TiRhCuAl in F-43m, cubic by PBEsol => cell volume V 218.3 Å³, number of formula units Z 4
In2Al2PAs3 in Cm, monoclinic by r²SCAN => unit-cell volume 396.9 Å³, number of atoms in the cell 16
CdAs2 in I4122, tetragonal by r²SCAN => volume of the unit cell (Z = 4) 305.3 Å³
Pt2VPdGe2Si2 in Pm, monoclinic by PBEsol => unit cell volume 120.9 Å³, number of formula units Z 1
AgWO3 in Pm-3m, cubic by r²SCAN => volume of the conventional unit cell 59.16 Å³, number of atoms in the cell 5
Y5ScAsS5 in P1, triclinic by HSE06 => conventional cell volume 250.8 Å³, number of formula units Z 1
ZnSeO3 in Pbca, orthorhombic by optB86b-vdW => unit-cell volume (40 atoms) 536.8 Å³
Pd4AgAu3 in R-3m, rhombohedral by SevenNet-l3i5 (machine-learned potential) => volume of the conventional unit cell (hexagonal axes) 400.7 Å³, number of atoms in the cell 24